{"formula": "Sc₆Co₂Pt", "sg": "Immm", "xc": "r²SCAN", "total DOS at the Fermi energy calculated with SOC [per eV per atom]": 0.70, "E_coh (SOC) [eV per atom]": 4.72}
{"formula": "LaAl5", "sg": "Cmcm", "xc": "r²SCAN", "average vacancy-set energy [eV]": 0.59}
{"formula": "ZnBeS₂", "sg": "Cm", "xc": "r²SCAN", "bulk modulus B [GPa]": 87}
{"formula": "NiFeO(PO₄)", "sg": "Pnma", "case": "(100) slab, outermost layer O, subsurface FeO₂P", "xc": "r2SCAN+U", "E_surf [J m⁻²]": 1.40}